{"compound": "SrCa2Se3", "space_group": "P-3m1, trigonal", "system": "at T = 300 K", "method": "r2SCAN+rVV10", "frequency at 50% cumulative lattice thermal conductivity for 100 nm grains [cm⁻¹]": 90, "frequency at 90% cumulative lattice thermal conductivity for 100 nm grains [cm⁻¹]": 136}